DFT results

r²SCAN+rVV10 predicts that a TaO₂(100) [P4₂/mnm]/LaBO₃(100) [Pnma] junction, lattice match 4 has a shortest film–substrate distance of 2.08 angstrom and a potential step due to the interface dipole of 1.62 eV. r²SCAN with HSE06 band edges predicts that an O-site vacancy (V_O) in tritin tetroxide (space group P4₂/mbc) (at (0.33, 0.83, 0.25), Wyckoff 8g, synthesis conditions most conducive to this defect) has a defect formation enthalpy with the Fermi energy at midgap of 1.37 eV. r²SCAN+U gives Na2NiSi4O10 (space group P-1) a nearest-neighbour Si–O distance of 1.57 angstrom, a nearest-neighbour Ni–O distance of 2.01 angstrom and a nearest-neighbour Na–O distance of 2.32 angstrom. MACE-MPA-0 (machine-learned potential) predicts that BeZnTe2 (space group I-42d) (remark: without LO-TO splitting) has an ω_max(Γ) of 478 1/cm. HSE06 gives a (110)-oriented ordered Hg₀.₂₅Cd₀.₇₅Te surface (space group I-42m) (terminated by HgCdTe₂ over Cd₂Te₂, from the bulk band edges) a valence band maximum below the vacuum level of 5.7 eV. r²SCAN+rVV10 with HSE06 band edges gives a KF(100) [Fm-3m]/K₃OI(100) [Pm-3m] stack, lattice match 2 a valence-band offset (film minus the substrate) of -4.79 eV and a conduction-band offset (film minus the substrate) of 1.25 eV. r²SCAN+SOC gives RbGeVBr₆ (space group P312) a magnetic anisotropy constant K of 0.25 MJ/m³, a magnetocrystalline anisotropy (MCA) of 0.47 meV per magnetic atom and a spin-only saturation magnetization μ₀M_s of 0.08 T. r2SCAN gives KLiBe2As2 (space group P-3m1) a ΔE(VB1–VB2) of 0.00 eV.